| formula | space group | system | functional | remark | result | measured |
|---|---|---|---|---|---|---|
| SrHg | Pm-3m, #221 | - | DFT (r2SCAN) | - | energy above hull 0.0 meV/atom; cohesive energy 1.71 eV/atom; states at Fermi level 0.62 per eV per atom; unenhanced Sommerfeld coefficient 2.94 mJ/(mol K²); density 7.66 g/cm³; formation energy with spin-orbit coupling -0.640 eV/atom | - |
| KH | Fm-3m | - | DFT (r2SCAN) | - | isochoric heat capacity (50 K) 13.2 J/(mol K); isochoric heat capacity (100 K) 21.4 J/(mol K); isochoric heat capacity (200 K) 30.4 J/(mol K); isochoric heat capacity (298 K) 37.4 J/(mol K); isochoric heat capacity (600 K) 45.8 J/(mol K); isochoric heat capacity (1000 K) 48.2 J/(mol K) | heat capacity 38 J/(mol K) (298 K) |
| Cu3V(PO4)4 | Pm, #6 | - | DFT (r2SCAN) | - | energy above hull 86 meV/atom; cohesive energy 5.01 eV/atom; states at Fermi level 0.07 per eV per atom; unenhanced Sommerfeld coefficient 3.8 mJ/(mol K²); density 3.87 g/cm³ | - |
| RuZn3 | Pm-3m, #221 | - | DFT (r2SCAN) | - | energy above hull 0.0 meV/atom; cohesive energy 2.85 eV/atom; states at Fermi level 0.33 per eV per atom; unenhanced Sommerfeld coefficient 3.12 mJ/(mol K²); density 9.24 g/cm³ | - |
| SrCu2SiTe4 | I-42m | element: Cu | r2SCAN+rVV10, harmonic | - | ratio of the lowest phonon gap's upper edge to its lower (1 if there is no gap) by r2SCAN 1.08; zero-point energy by r2SCAN 23.2 meV per atom; vibrational entropy at 298 K by r2SCAN 357.6 J/(mol K); mean frequency of Cu's vibrations by r2SCAN 86 cm⁻¹; mean force constant of Cu by r2SCAN 33 N/m; root-mean-square displacement of Cu along one axis at 0 K by r2SCAN 0.0628 Å | - |
| CsLa2CuTeS3 | Cmcm, #63 | - | r2SCAN+rVV10 | - | vibrational entropy (50 K) 52.0 J/(mol K); vibrational entropy (100 K) 129.6 J/(mol K); vibrational entropy (200 K) 242.4 J/(mol K); vibrational entropy (298 K) 316.8 J/(mol K); vibrational entropy (600 K) 452.8 J/(mol K); vibrational entropy (1000 K) 553.6 J/(mol K) | - |
| Hf2ZrFeIr2Al3 | Cm, #8 | - | DFT (r2SCAN) | - | energy above hull 77 meV/atom; cohesive energy 6.11 eV/atom; states at Fermi level 0.48 per eV per atom; unenhanced Sommerfeld coefficient 10.26 mJ/(mol K²); density 10.71 g/cm³; formation energy with spin-orbit coupling -0.761 eV/atom | - |
| La2NiAgC | P4/mmm, #123 | - | DFT (r2SCAN) | - | energy above hull 22 meV/atom; cohesive energy 4.88 eV/atom; states at Fermi level 0.82 per eV per atom; unenhanced Sommerfeld coefficient 9.70 mJ/(mol K²); density 7.09 g/cm³ | - |
| amorphous titanium lead oxide (Pb/(Ti+Pb) = 0.2) | - | - | r2SCAN+rVV10 | a learned potential made the glass | vibrational entropy at 300 K 2.39 k_B per atom; zero-point energy 69.3 meV/atom | - |
| SrCaPtAu | Amm2, #38 | - | DFT (r2SCAN) | - | energy above hull 20 meV/atom; cohesive energy 4.12 eV/atom; states at Fermi level 0.37 per eV per atom; unenhanced Sommerfeld coefficient 3.48 mJ/(mol K²); density 8.34 g/cm³; formation energy with spin-orbit coupling -0.846 eV/atom | - |
| filled skutterudite GdFe4P12 | - | - | DFT (r2SCAN) | - | energy above hull 16 meV/atom; cohesive energy 4.27 eV/atom; states at Fermi level 0.29 per eV per atom; unenhanced Sommerfeld coefficient 11.6 mJ/(mol K²); density 5.34 g/cm³ | - |
| Ni5AlSe2 | I4/mmm, #139 | (001) biaxial strain, ε∥ = +2.25%, ε⊥ = 0 | PBEsol+DMFT | - | electronic heat capacity coefficient γ 13.344 mJ/(mol K²) | - |
| HoNi2Ge2 | I4/mmm, #139 | - | PBEsol+DMFT | not the ground state | electronic heat capacity coefficient γ 8.930 mJ/(mol K²) | - |
| Ge3F8 | P21/c | - | r2SCAN+rVV10 | - | vibrational entropy (50 K) 29 J/(mol K); vibrational entropy (100 K) 86 J/(mol K); vibrational entropy (200 K) 194 J/(mol K); vibrational entropy (298 K) 279 J/(mol K); vibrational entropy (600 K) 453 J/(mol K); vibrational entropy (1000 K) 588 J/(mol K) | - |
| Ta6V5Ru | Immm, #71 | - | DFT (r2SCAN) | - | energy above hull 73 meV/atom; cohesive energy 6.57 eV/atom; states at Fermi level 1.18 per eV per atom; unenhanced Sommerfeld coefficient 33.5 mJ/(mol K²); density 12.62 g/cm³; formation energy with spin-orbit coupling -0.133 eV/atom | - |
| trimagnesium dinitride (Mg3N2) | R-3c, #167 | - | DFT (r2SCAN) | - | vibrational entropy (50 K) 1.5 J/(mol K); vibrational entropy (100 K) 10.0 J/(mol K); vibrational entropy (200 K) 42.0 J/(mol K); vibrational entropy (298 K) 75.0 J/(mol K); vibrational entropy (600 K) 149.0 J/(mol K); vibrational entropy (1000 K) 209.5 J/(mol K) | Mg3N2 (Ia-3): standard entropy 87.86 J/(mol K) (298 K) |
| Tl3MnNp2Te6 | C2/m, #12 | - | r2SCAN+rVV10 | - | energy above hull 35 meV/atom; cohesive energy 3.74 eV/atom; states at Fermi level 0.33 per eV per atom; unenhanced Sommerfeld coefficient 9.4 mJ/(mol K²); density 7.88 g/cm³; formation energy with spin-orbit coupling -0.734 eV/atom | - |
| HfTiV4 | F-43m, #216 | - | DFT (r2SCAN) | - | energy above hull 82 meV/atom; cohesive energy 4.88 eV/atom; unenhanced Sommerfeld coefficient 18.60 mJ/(mol K²); density 7.42 g/cm³; formation energy with spin-orbit coupling 0.071 eV/atom | - |
| Zr8C4N3 | C2/m, #12 | - | DFT (r2SCAN) | - | energy above hull 21 meV/atom; cohesive energy 7.41 eV/atom; states at Fermi level 0.24 per eV per atom; unenhanced Sommerfeld coefficient 8.5 mJ/(mol K²); density 6.73 g/cm³ | - |
| CsI2Br | Pnma | - | r2SCAN+rVV10 | - | vibrational entropy (50 K) 61.2 J/(mol K); vibrational entropy (100 K) 118.0 J/(mol K); vibrational entropy (200 K) 183.2 J/(mol K); vibrational entropy (298 K) 222.4 J/(mol K); vibrational entropy (600 K) 291.6 J/(mol K); vibrational entropy (1000 K) 342.4 J/(mol K) | - |
| TiCrPd6 | P4/mmm, #123 | - | DFT (r2SCAN) | - | energy above hull 2 meV/atom; cohesive energy 4.50 eV/atom; states at Fermi level 0.91 per eV per atom; unenhanced Sommerfeld coefficient 17.20 mJ/(mol K²); density 10.34 g/cm³ | - |
| Y3Pt4Si4 | Immm, #71 | - | DFT (r2SCAN) | - | energy above hull 14 meV/atom; cohesive energy 6.11 eV/atom; states at Fermi level 0.57 per eV per atom; unenhanced Sommerfeld coefficient 14.9 mJ/(mol K²); density 9.43 g/cm³; formation energy with spin-orbit coupling -1.212 eV/atom | - |
| FeGaAl | I4mm, #107 | at 8 GPa | PBEsol+DMFT | - | electronic heat capacity coefficient γ 1.050 mJ/(mol K²) | - |
| Mn3B4 | C2/m | - | PBEsol+DMFT | - | electronic heat capacity coefficient γ 100.80 mJ/(mol K²) | - |
| HfFe4Ge6 | I-42m | - | DFT (r2SCAN) | - | energy above hull 155 meV/atom; cohesive energy 4.42 eV/atom; states at Fermi level 0.06 per eV per atom; unenhanced Sommerfeld coefficient 1.5 mJ/(mol K²); density 8.61 g/cm³; formation energy with spin-orbit coupling -0.029 eV/atom | - |
| BaSrSb | F-43m, #216 | - | r2SCAN+rVV10 | - | energy above hull 98 meV/atom; cohesive energy 3.34 eV/atom; states at Fermi level 0.52 per eV per atom; unenhanced Sommerfeld coefficient 3.66 mJ/(mol K²); density 4.49 g/cm³; formation energy with spin-orbit coupling -1.023 eV/atom | - |
| CdSc2Ni | P4/mmm, #123 | - | PBEsol+DMFT | - | electronic heat capacity coefficient γ 7.388 mJ/(mol K²) | - |
| La8CSe4S3 | R-3m, #166 | - | r2SCAN+rVV10 | - | energy above hull 0.0 meV/atom; cohesive energy 5.96 eV/atom; states at Fermi level 0.44 per eV per atom; unenhanced Sommerfeld coefficient 16.6 mJ/(mol K²); density 6.07 g/cm³ | - |
| Y12Cu6Bi | Im-3 | - | DFT (r2SCAN) | - | energy above hull 23 meV/atom; cohesive energy 4.21 eV/atom; states at Fermi level 0.86 per eV per atom; unenhanced Sommerfeld coefficient 38.4 mJ/(mol K²); density 5.61 g/cm³; formation energy with spin-orbit coupling -0.247 eV/atom | - |
| Sc4Te5Se | C2/m | - | r2SCAN+rVV10 | - | vibrational entropy (50 K) 55 J/(mol K); vibrational entropy (100 K) 153 J/(mol K); vibrational entropy (200 K) 297 J/(mol K); vibrational entropy (298 K) 391 J/(mol K); vibrational entropy (600 K) 562 J/(mol K); vibrational entropy (1000 K) 688 J/(mol K) | - |
| Ag3Co2Br8 | C2/m, #12 | - | r2SCAN+U+rVV10 | - | energy above hull 57 meV/atom; states at Fermi level 0.57 per eV per atom; unenhanced Sommerfeld coefficient 17.4 mJ/(mol K²); density 5.19 g/cm³ | - |
| LaZnNiFeO6 | Cm, #8 | - | r2SCAN+U | - | energy above hull 132 meV/atom; states at Fermi level 0.04 per eV per atom; unenhanced Sommerfeld coefficient 1.0 mJ/(mol K²); density 6.48 g/cm³ | - |